{"compound": "Ta-Ir compound TaIr", "space_group": "P4/nmm, #129", "method": "r²SCAN", "heat of formation [eV atom⁻¹]": -0.42}